{"formula": "lanthanum bismuth oxide La4Bi2O9", "sg": "P1, #1", "xc": "r²SCAN", "remark": "signs depend on the cell's orientation", "nonlinear optical coefficient d14 [pm/V]": -4.49, "nonlinear optical coefficient d11 [pm/V]": 3.66, "nonlinear optical coefficient d22 [pm/V]": 3.37, "nonlinear optical coefficient d23 [pm/V]": -2.03, "nonlinear optical coefficient d16 [pm/V]": 1.60, "nonlinear optical coefficient d33 [pm/V]": 1.07}
{"formula": "NaScAs2O7", "sg": "C2", "xc": "r²SCAN", "remark": "signs depend on the cell's orientation", "nonlinear optical coefficient d22 [pm/V]": 1.79, "nonlinear optical coefficient d14 [pm/V]": 0.89, "nonlinear optical coefficient d23 [pm/V]": -0.72, "nonlinear optical coefficient d16 [pm/V]": 0.08}
{"formula": "BiF7Ga2O", "sg": "Imm2, #44", "xc": "r²SCAN", "remark": "signs depend on the cell's orientation", "nonlinear optical coefficient d31 [pm/V]": -0.92, "nonlinear optical coefficient d32 [pm/V]": -0.89, "nonlinear optical coefficient d33 [pm/V]": 0.10}
{"formula": "CaSi7N10", "sg": "Pc", "xc": "r²SCAN", "remark": "signs depend on the cell's orientation", "nonlinear optical coefficient d31 [pm/V]": -1.09, "nonlinear optical coefficient d11 [pm/V]": -0.99, "nonlinear optical coefficient d12 [pm/V]": 0.77, "nonlinear optical coefficient d32 [pm/V]": 0.27, "nonlinear optical coefficient d13 [pm/V]": -0.25, "nonlinear optical coefficient d33 [pm/V]": -0.15}
{"formula": "magnesium aluminum telluride MgAl2Te4", "sg": "I-42m, #121", "xc": "r²SCAN", "remark": "signs depend on the cell's orientation", "nonlinear optical coefficient d14 [pm/V]": -19.5}
{"formula": "TlVO2(SO4)·3H2O", "sg": "P21", "xc": "r²SCAN", "remark": "signs depend on the cell's orientation", "nonlinear optical coefficient d16 [pm/V]": 3.76, "nonlinear optical coefficient d22 [pm/V]": 1.55, "nonlinear optical coefficient d23 [pm/V]": 0.53, "nonlinear optical coefficient d14 [pm/V]": -0.10}
{"formula": "AsBa2MgP", "sg": "Cmc21, #36", "xc": "r²SCAN", "remark": "signs depend on the cell's orientation", "nonlinear optical coefficient d33 [pm/V]": 20.2, "nonlinear optical coefficient d31 [pm/V]": -10.9, "nonlinear optical coefficient d32 [pm/V]": -10.5}
{"formula": "AlGaO8P2", "sg": "C2, #5", "xc": "r²SCAN", "remark": "signs depend on the cell's orientation", "nonlinear optical coefficient d16 [pm/V]": -0.39, "nonlinear optical coefficient d14 [pm/V]": -0.25, "nonlinear optical coefficient d23 [pm/V]": 0.17, "nonlinear optical coefficient d22 [pm/V]": -0.09}
{"formula": "Li2SeO4·H2O", "sg": "P21, #4", "xc": "r²SCAN", "remark": "signs depend on the cell's orientation", "nonlinear optical coefficient d22 [pm/V]": -0.52, "nonlinear optical coefficient d23 [pm/V]": 0.36, "nonlinear optical coefficient d16 [pm/V]": 0.24, "nonlinear optical coefficient d14 [pm/V]": -0.11}
{"formula": "O6SrTeZr", "sg": "P312, #149", "xc": "r²SCAN", "remark": "signs depend on the cell's orientation", "nonlinear optical coefficient d22 [pm/V]": 1.45}
{"formula": "AsMgPSi", "sg": "I212121, #24", "xc": "r²SCAN", "remark": "signs depend on the cell's orientation", "nonlinear optical coefficient d14 [pm/V]": -48.3}
{"formula": "natrolite (Na2Al2Si3O10·2H2O)", "xc": "r²SCAN", "remark": "signs depend on the cell's orientation", "nonlinear optical coefficient d31 [pm/V]": -0.17, "nonlinear optical coefficient d32 [pm/V]": 0.13, "nonlinear optical coefficient d33 [pm/V]": 0.05}